DFT results

crystal; space group; method; result
bismuth scandate (BiScO₃); R3c, no. 161; DFT (PBE); volume of the unit cell (hexagonal axes, Z = 6) 422.7 Å³
alpha-ThNi₂P₂; -; r2SCAN meta-GGA; volume of the unit cell (Z = 4) 317.0 Å³
Pb1 Sr3 Te4; Pm3̄m, no. 221; PET-OMAD-S (machine-learned potential); "volume of the unit cell (Z = 1) 283.3 Å³; volume per atom 35.42 Å³"
ferroelectric lithium niobate; R3c, no. 161; rMS-RPBEl; "volume of the unit cell (hexagonal axes) 329.5 Å³; number of atoms in the cell 30; volume per atom 10.98 Å³"
B2 N3 Sc1; Fmm2, no. 42; DFT-LDA; "volume of the unit cell 226.4 Å³; number of atoms in the cell 24"
Nb1 Se8 Ta1 W2; Pmm2, no. 25; r2SCAN+D3(BJ); "volume of the unit cell 255.8 Å³; number of formula units Z 1"
Ca1 Si1 Sr1; F4̄3m, no. 216; PBEsol0; "volume of the unit cell (12 atoms) 395.8 Å³; volume per atom 32.98 Å³"
Al1 Ga2 O6 Sc1; R3, no. 146; SevenNet-0 (machine-learned potential); "volume of the unit cell (hexagonal axes) 304.4 Å³; number of atoms in the cell 30"